Simulation summary

tetragonal MgSc2CSn (P4/mmm) by DFT-r2SCAN -> formation energy -0.71 eV atom⁻¹
orthorhombic Ti3Ni4Si4 (Immm) by DFT-r2SCAN -> colour parameter L* 78, colour parameter a* -1, color parameter b* 6, chroma in the CIE L*a*b* colour space 6
rhombohedral NaLi2RhF6 (R3) by DFT-r2SCAN -> effective mass of electrons in the (001) plane 16 m_0, effective electron mass in the c direction 14 m_0
hexagonal ScNb3O6 (P-62m) by DFT-HSE06 (remark: without LO-TO splitting) -> highest-frequency Γ mode without LO–TO splitting 681 cm-1
trigonal MgZn2As2 (P-3m1) by DFT-r2SCAN -> Mg root mean square displacement (1D RMSD) at 0 K 0.069 Å, Zn root mean square displacement (1D RMSD) at 0 K 0.050 Å, As root mean square displacement (1D RMSD) at 0 K 0.043 Å
monoclinic Mg4MnO5 (C2/m), at 600 K by r2SCAN+U -> κ_L 8.0 W/m·K, phonon thermal conductivity of the isotopically pure crystal 8.1 W/m·K, lattice thermal conductivity at a grain size of 100 nm 5.9 W/m·K, lattice component of thermal diffusivity 2.0 mm²/s, ρc_v 4.00 MJ/(m³ K), mode-heat-capacity-weighted average anharmonic linewidth as a percentage of frequency 3.1
La4N2S3 (Pnnm), (101) surface, ending in S (out of LaS) over La (out of LaS) and La, from the bulk band edges by DFT-HSE06 -> surface electron affinity χ 3.58 eV
CaZnNiF6 (P42nm) by r2SCAN+U and HSE06 -> max. longitudinal piezo coefficient e 0.01 C m⁻², maximum longitudinal piezoelectric strain constant 0.2 pC/N, maximum shear piezoelectric charge constant 0.6 pC/N, hydrostatic d coefficient magnitude 0.0 pC/N, maximum g_33 over all directions 4.3 mV m/N, highest thickness coupling coefficient k_t² 0.0 %
γ-gallium monoselenide, Br_{Se}, site 3a at 0 0 0.29, in the growth that favours it most by r2SCAN+rVV10 with HSE06 band edges -> midgap formation energy 1.06 eV
tetragonal MgCrON (P4/mmm) by r2SCAN+SOC -> m_orb(Cr) for M ∥ c -0.031 μ_B
rhombohedral La2RhAl3 (R-3m) by DFT-r2SCAN -> EFG V_zz (La) 5.70 ×10²¹ V/m², asymmetry parameter η of the La EFG tensor 0.00, modulus of the lanthanum nuclear quadrupole coupling e²Qq/h 28.4 MHz, highest La NQR frequency 6.08 MHz, EFG V_zz (Rh) 1.49 ×10²¹ V/m², asymmetry parameter η of the Rh EFG tensor 0.00
tetragonal BaLa2Nb2O9 (I4/mmm), +1% uniaxial strain along [100] by DFT-r2SCAN (remark: doubtful) -> m_h* (harmonic average over directions) 1.829 m_0
tetragonal ordered ZnSe0.4Te0.6 (I-4m2) by DFT-r2SCAN -> electron effective mass m* 0.12 m_0
C12H9ClN2O2Ru (P-1) by r2SCAN+rVV10 -> N 2p PDOS per atom integrated over occupied states 3.5, VBM-referenced center of mass of the occupied N 2p partial DOS -5.13 eV, H 1s PDOS per atom integrated over occupied states 0.7, VBM-referenced center of mass of the occupied H 1s partial DOS -5.61 eV, Ru 4d PDOS per atom integrated over occupied states 6.9, VBM-referenced center of mass of the occupied Ru 4d partial DOS -2.09 eV
C12H9BrCl3NO (P-1) by r2SCAN+rVV10 -> shortest H–N distance 1.01 Å, shortest H–O distance 1.01 Å, shortest C–H distance 1.08 Å, shortest C–O distance 1.34 Å, shortest C–C bond length 1.38 Å, shortest C–Cl distance 1.72 Å
hexagonal LaIr3Zn2 (P6/mmm) by SevenNet-0 (machine-learned potential) -> K_0 149 GPa
tetragonal CsLiHgTe2 (I-4m2), Fe_{Li} by r2SCAN+rVV10 with HSE06 band edges (remark: further charges may be stable) -> (2+/+) thermodynamic transition level above the valence band edge 0.48 eV, (2+/+) thermodynamic transition level below the conduction band edge 1.02 eV, (+/0) thermodynamic transition level above the valence band edge 1.31 eV, (+/0) thermodynamic transition level below the conduction band edge 0.19 eV
tetragonal Ba2ZnO2F2 (I4/mmm), (110) surface, a half-occupied layer of O termination above Ba2ZnF2 by DFT-r2SCAN -> γ_surf 0.67 J m-2
cubic InSb (100) covered by tetragonal NbP (001) by r2SCAN+rVV10 -> shortest interfacial contact distance 2.88 Å
Mg5Rh4Ga2 (P-1) by DFT-r2SCAN -> elastic constant C44 59.7 GPa, elastic constant C55 50.5 GPa, elastic constant C66 28.1 GPa, elastic constant C14 -10.0 GPa, elastic constant C15 -7.7 GPa, elastic constant C16 -6.4 GPa
tetragonal LiY2AuO2Te2 (P-4m2) by DFT-HSE06 -> frequency of the lowest Γ-point optical mode (negative values denote imaginary frequencies) 35.13 cm-1
tetragonal arsenic anhydride (P4_12_12), Cu_{i}, in equilibrium with the phases into which the crystal would decompose by r2SCAN with HSE06 band edges (remark: further charges may be stable) -> formation energy in the +2 charge state with the Fermi level at the valence band maximum -2.72 eV, formation energy in the +1 charge state with the Fermi level at the valence band maximum -1.16 eV
Gd3Si5 on Si(001), with segregated B by r2SCAN with HSE06 band edges (remark: this method failed its lab check; 4f levels left out) -> Schottky barrier to the conduction band 0.27 eV, Schottky barrier to the valence band 0.85 eV
triclinic Y3BiO7 (P-1), Y_{Bi}, site 1b at 0 0 0.5 by DFT-HSE06 (remark: further charges may be stable) -> (−/2−) thermodynamic transition level above the valence band edge 0.86 eV, (−/2−) thermodynamic transition level below the conduction band edge 2.19 eV